As2Ba2CoO8 [P-1, no. 2] by r2SCAN+U => C_V,m at 50 K 64 J/(mol K), C_V,m at 100 K 133 J/(mol K), C_V,m at 200 K 209 J/(mol K), C_V,m at 298 K 250 J/(mol K), C_V,m at 600 K 299 J/(mol K), C_V,m at 1000 K 315 J/(mol K)
Na4LiPa3Se8 [R-3m] by r2SCAN+rVV10 => energy above hull (E_hull) 34 meV/atom, E_coh per atom 4.55 eV per atom, D(E_F) 0.42 per eV per atom, band value of the electronic specific heat coefficient 15.7 mJ/(mol K²), crystallographic density D_x 5.82 g cm⁻³, formation enthalpy with spin-orbit coupling -1.531 eV per atom
Ba6Rh2Te [P-31m, no. 162] by r2SCAN meta-GGA => energy above hull (E_hull) 86 meV/atom, E_coh per atom 3.38 eV per atom, D(E_F) 0.66 per eV per atom, band value of the electronic specific heat coefficient 13.95 mJ/(mol K²), crystallographic density D_x 4.58 g cm⁻³, formation enthalpy with spin-orbit coupling -0.556 eV per atom
GdIn2O4 [R3m, no. 160] by PET-OMat, harmonic, at constant volume, on a structure that the potential relaxed and DFT didn't => lattice specific heat C_v at 298 K (harmonic phonons, ML potential) 147.7 J/(mol K)
Au3BaSi [R3m, no. 160] by r2SCAN meta-GGA => energy above hull (E_hull) 0.0 meV/atom, E_coh per atom 4.00 eV per atom, D(E_F) 0.29 per eV per atom, band value of the electronic specific heat coefficient 3.35 mJ/(mol K²), crystallographic density D_x 10.77 g cm⁻³, formation enthalpy with spin-orbit coupling -0.610 eV per atom
Nb2TaZn [P4mm, no. 99] by r2SCAN meta-GGA => energy above hull (E_hull) 70 meV/atom, E_coh per atom 5.60 eV per atom, D(E_F) 0.83 per eV per atom, band value of the electronic specific heat coefficient 7.80 mJ/(mol K²), crystallographic density D_x 10.56 g cm⁻³, formation enthalpy with spin-orbit coupling -0.028 eV per atom
AsAu14Sb [Amm2, no. 38] by r2SCAN meta-GGA => energy above hull (E_hull) 99 meV/atom, E_coh per atom 3.24 eV per atom, D(E_F) 0.26 per eV per atom, band value of the electronic specific heat coefficient 9.9 mJ/(mol K²), crystallographic density D_x 16.91 g cm⁻³, formation enthalpy with spin-orbit coupling 0.095 eV per atom
Co2GaGe [Fm-3m] by PBEsol+DMFT => electronic specific-heat coefficient γ 25.924 mJ/(mol K²)